DFT results

Y₈C₃NSe₃ in R3̄m by r2SCAN => ρ × λ (worst axis) 54.5 ×10⁻¹⁶ Ω m²